BaSr2Mn2O8 (No. 160) by PBEsol (remark: another spin order may be lower) -> magnetic moment 4.00 μB per formula unit
Hf3B2N2 (No. 166) by PBE -> magnetic moment 0.00 μB/formula unit